Calculated properties

## triclinic La3Np2O10 (P-1, #2)
r2SCAN+U results
formation energy: -3.54 eV atom⁻¹

## rhombohedral Ra2AsI (11-20) (R-3m, #166), 4.9 Å thick film
HSE06 results
calculated electronic band gap: 1.53 eV

## tetragonal YFeRuP2 (I-4m2, #119)
r²SCAN results
shear modulus: 109 GPa
modulus of elasticity in tension: 267 GPa
lateral contraction ratio ν: 0.22
ρ: 6.95 g/cm³
bulk modulus B: 156 GPa
universal elastic anisotropy index: 0.31

## orthorhombic Tl2GaF5 (Cmcm, #63)
r²SCAN results
b-axis electron effective mass: 0.58 mₑ
me* along a: 0.82 mₑ
electron effective mass along c: 1.2 mₑ

## AgGaGeS4 (I-4)
r²SCAN results
ρ: 3.95 g/cm³
energy relative to competing phases: 0 meV per atom
cohesive energy of the solid: 3.59 eV atom⁻¹
measured: AgGaGeS4 (Fdd2): density = 3.97 g/cm³ (X-ray density, X-ray diffraction)

## monoclinic K2GdP2S7 (C2, #5)
r2SCAN+rVV10 results
paramagnetic Curie–Weiss temperature: -0.16 K

## rhombohedral Pd20Te7(11-20) covered by hexagonal Ru(10-11)
r2SCAN+rVV10 results
interfacial work of separation: 3.43 J/m²
shortest nearest-neighbour distance across the interface: 2.53 Å
contact potential difference Φ(Ru) − Φ(Pd20Te7): 0.171 eV

## tetragonal Pd3CuBe2 (P4/mmm, #123)
r²SCAN results
volume: 11.8 Å^3/atom

## amorphous SiO2–Al2O3–BaO (56.3 mol% SiO2, 14.9 mol% Al2O3, 28.7 mol% BaO)
r2SCAN+rVV10 results
remark: a learned potential made the glass
isochoric specific heat capacity from harmonic phonons at 100 K: 0.224 J/g·K
isochoric specific heat capacity from harmonic phonons at 150 K: 0.325 J/g·K
isochoric specific heat capacity from harmonic phonons at 200 K: 0.407 J/g·K
isochoric specific heat capacity from harmonic phonons at 250 K: 0.475 J/g·K
isochoric specific heat capacity from harmonic phonons at room temperature: 0.530 J/g·K
isochoric specific heat capacity from harmonic phonons at 400 K: 0.612 J/g·K

## monoclinic FePt8Ga2 (C2/m, #12)
r²SCAN results
magnetisation μ0M: 0.29 T
spin polarization P at the Fermi energy: -16 %

## monoclinic BiSc6Se5 (C2/m, #12)
r²SCAN results
remark: metallic, and in good metals electrons carry most of the heat
electronic contribution to the thermal conductivity at room temperature (Wiedemann–Franz law): 9.6 W/mK
Pugh ratio (K/G): 1.87
longitudinal speed of sound: 4.99 km/s
sound velocity vT (shear mode): 2.79 km/s
average sound velocity: 3.11 km/s
characteristic Debye temperature Θ: 333 K
minimum phonon thermal conductivity: 0.76 W/mK

## stannite Cu2ZnSiTe4 (I-42m)
strained cells' stresses (r2SCAN) results
P-wave modulus M as provided to AMSET: 94 GPa

## tetragonal Ti5Zn3 (P4/mmm, #123)
r²SCAN results
elastic constant C11: 190 GPa
elastic constant C12: 57.1 GPa
elastic constant C13: 113 GPa
elastic constant C33: 135 GPa
elastic constant C44: 122 GPa
elastic constant C66: 42.5 GPa

## Ta2Te (P4/nmm)
r2SCAN+rVV10 results
root-mean-square displacement of Ta along one axis at 0 K: 0.030 Å
root-mean-square displacement of Te along one axis at 0 K: 0.036 Å

## monoclinic MgNi(TeO3)2 (C2/c, #15)
HSE06 results
calculated smallest direct gap: 3.90 eV
calculated band gap with SOC: 3.79 eV

## monoclinic NpAsSe (P2_1/m, #11)
r²SCAN results
Pugh ratio (K/G): 1.41
longitudinal speed of sound: 3.81 km/s
sound velocity vT (shear mode): 2.30 km/s
average sound velocity: 2.54 km/s
characteristic Debye temperature Θ: 264 K
minimum phonon thermal conductivity: 0.57 W/mK

## monoclinic La2CoHfO6 (P2_1/c, #14)
r2SCAN+U results
average on-site force constant of La: 180 N/m
average on-site force constant of Co: 156 N/m
average on-site force constant of Hf: 394 N/m
average on-site force constant of O: 159 N/m

## SrYAg2 (P4/mmm)
r²SCAN results
ρλ along the worst axis: 14.0 ×10⁻¹⁶ Ω m²

## monoclinic Cu2HgSiTeS3 (Cm, #8)
r2SCAN + spin-orbit coupling results
remark: The undoped crystal's own electrons and holes change the coefficient by 10 μV/K or more up to 10¹⁸ per cm³ at 600 K and up to 10¹⁹ at 900 K, and the second set's often at heavier doping and lower temperature too. Those values, of which some even have their sign reversed, hang on the gap, and on giving electrons and holes the same relaxation time. r2SCAN usually makes a gap too narrow. HSE06 gives these bands a gap of 1.21 eV
intrinsic thermopower along the third most conductive direction at room temperature: -687 μV K⁻¹
intrinsic thermopower along the third most conductive direction at 600 K: -278 μV K⁻¹
intrinsic thermopower along the third most conductive direction at 900 K: -159 μV K⁻¹

## cubic La4MgFe (F-43m, #216)
r²SCAN results
maximum local spin magnetic moment μ_spin within a sphere: 2.37 μ_B
average spin splitting in the highest 1 eV of occupied states: 0.023 eV
splitting between spin-up and spin-down bands averaged over the bottom 1 eV of empty states: 0.024 eV
energy of the most stable non-altermagnetic spin configuration with respect to the most stable altermagnetic one: 2.8 meV per magnetic atom

## tetragonal Nb6WPd (I4/mmm, #139)
r²SCAN results
cell parameter a: 4.606 Å
lattice constant c: 13.08 Å
ρ: 10.14 g/cm³
mean NN distance: 2.810 Å
minimum distance between any two atoms: 2.810 Å

## monoclinic AgCuSe2 (P2_1/c, #14)
PBEsol+DMFT results
maximum long-time d-shell magnetic moment in the paramagnetic phase: 0.006 μ_B
largest unscreened (instantaneous) d-shell local moment: 0.299 μ_B
effective mass enhancement: 1.000

## orthorhombic BaAgIn3 (Cmcm, #63)
r²SCAN results
formation energy: -0.47 eV atom⁻¹

## Y3ScSb4 (Cmmm)
HSE06 results
calculated electronic band gap: 0.00 eV